trigonal Mg5HgS4Se2 in P3m1, No. 156 by HSE06 -> unit cell volume (12 atoms) 292.2 Å³, volume per atom 24.35 Å³
TiW2S8 in P-3m1 by rev-vdW-DF2 -> unit cell volume (11 atoms) 260.6 Å³
tetragonal Sc3Cu2In in P4/mmm, No. 123 by PET-OMat-S (machine-learned potential) -> unit cell volume (Z = 1) 114.1 Å³, volume per atom 19.02 Å³
hexagonal ZrNiSn in P63mc, No. 186 by PBEsol -> unit cell volume 107.9 Å³, number of atoms in the cell 6
Ge2ZrNbO6 in Pmm2 by MACE-MPA-0 (machine-learned potential) -> unit cell volume 143.6 Å³, number of formula units Z 1
orthorhombic Ca2HfO4 in Pbam, No. 55 by r2SCAN -> unit cell volume (Z = 2) 183.4 Å³
KIr2P2 in I4/mmm by r2SCAN -> unit cell volume 201.8 Å³, number of formula units Z 2
tetragonal Mg2Cd3Te5 in I-4m2, No. 119 by mBEEF -> unit cell volume 694.4 Å³, number of formula units Z 2
tetragonal HgPb4Se4Te in I4mm, No. 107 by PET-OMat-S (machine-learned potential) -> unit cell volume (20 atoms) 605.1 Å³
hexagonal K6AgAuO2 in P-6m2, No. 187 by r2SCAN -> unit cell volume (10 atoms) 313.3 Å³
CsCeGeS4 in P21/m by r2SCAN+rVV10 -> unit cell volume (Z = 2) 393.3 Å³
Pd2Zn3Al2 in C2/m by r2SCAN -> unit cell volume 198.0 Å³, number of atoms in the cell 14
cubic HfMo7 in Im-3m, No. 229 by r2SCAN -> unit cell volume (16 atoms) 257.9 Å³, volume per atom 16.12 Å³
tetragonal MgV2Ga4 in I4/mmm, No. 139 by PBEsol -> unit cell volume 212.7 Å³, number of formula units Z 2, volume per atom 15.19 Å³
orthorhombic BaMgZn2Ga in Imm2, No. 44 by r2SCAN -> unit cell volume (Z = 2) 237.1 Å³
orthorhombic Cr2PdB2 in Immm, No. 71 by PBEsol (remark: not the ground state; doubtful) -> unit cell volume (Z = 2) 97.54 Å³, volume per atom 9.754 Å³